DFT results

vdW-DF3-opt1 gives Ga2AlBSb4 (space group P3m1) a unit cell volume (Z = 1) of 208.5 Å³ and a volume per atom of 26.06 Å³.
DFT-PBEsol gives CGeSi (space group Imma, orthorhombic) a unit cell volume (Z = 4) of 176.0 Å³.
BEEF-vdW gives Ag2ZnSnSe2Te2 (space group C2, monoclinic) a conventional cell volume of 495.7 Å³ and a number of formula units Z of 2.
HSE06+D3(BJ) predicts that O1-nickel dioxide (space group P-3m1, trigonal) has a unit-cell volume (Z = 1) of 29.05 Å³.
PET-OMAD-S (machine-learned potential) predicts that YCo (space group Cmcm, orthorhombic) has a unit cell volume (8 atoms) of 153.8 Å³.
r2SCAN+rVV10 gives Zr2BS (space group R-3m) a unit-cell volume (hexagonal axes) of 196.3 Å³ and a number of formula units Z of 3.
DFT-PBEsol predicts that ZrTa2C3 (space group P2/m) has a unit cell volume (12 atoms) of 137.4 Å³ and a volume per atom of 11.45 Å³.
PBE+U predicts that Ba4FeO5 (space group Cmcm, orthorhombic) has a conventional cell volume (40 atoms) of 803.2 Å³.
DFT-PBEsol predicts that InLiSe (space group C2/m, monoclinic) has a unit cell volume (Z = 8) of 622.1 Å³.
DFT-PBEsol predicts that copper gallium diselenide (space group P4/mmm, tetragonal) has a volume of the conventional unit cell of 71.27 Å³ and a number of atoms in the cell of 4.
DFT (r2SCAN) predicts that Sr2AuIn5 (space group Cmcm) has a unit-cell volume (Z = 4) of 902.1 Å³.
optB88-vdW predicts that 3R-niobium disulfide (space group R3m, rhombohedral) has a cell volume (hexagonal axes) of 176.0 Å³, a number of atoms in the cell of 9 and a volume per atom of 19.56 Å³.